We ran r²SCAN on Li2TaNbO6 (R3) and found that its mean net atomic charge of Li from Bader analysis is 0.91 e, its mean net atomic charge of Ta from Bader analysis is 3.02 e, its mean net atomic charge of Nb from Bader analysis is 2.90 e and its mean net atomic charge of O from Bader analysis is -1.29 e.
We ran r2SCAN+rVV10 on K6OS2 (P21/c, #14) and found that its hull distance is 61 meV per atom, its cohesive energy per atom is 2.81 eV per atom and its mass per unit volume is 1.97 g/cc.
We ran r2SCAN+rVV10 on the (11-20) facet of EuHg7Zn8Se8S8 (R3m, #160) and found that its surface energy is 0.4 J m⁻².
When holes in BaYCuTeSe2 (Cmcm) is calculated with HSE06 with spin–orbit coupling, the Seebeck coefficient (1e+18 cm⁻³ doping, 900 K) is 587 μV/K, the Seebeck coefficient (1e+19 cm⁻³ doping, 900 K) is 391 μV/K, the Seebeck coefficient (1e+20 cm⁻³ doping, 900 K) is 208 μV/K and the Seebeck coefficient (1e+21 cm⁻³ doping, 900 K) is 74 μV/K.
We ran r2SCAN+rVV10 with HSE06 band edges on GaS (R-3m, #166) and found that its p-type Fermi-level pinning energy relative to the valence band maximum is -0.56 eV and its depth of the n-type pinning level below EC is 0.00 eV.
We ran r²SCAN on Zr5Al2SiN (C2/m) and found that its cell volume per atom is 18 Å³ per atom.
When tetragonal Ru2Si3 (P-4c2) is calculated with r²SCAN, the mean net atomic charge of Ru from Bader analysis is -0.99 e and the mean net atomic charge of Si from Bader analysis is 0.66 e.
When Ti8GaSb2 (C2/m, #12) is calculated with r²SCAN, the ρλ along the worst axis is 54.0 ×10⁻¹⁶ Ω m².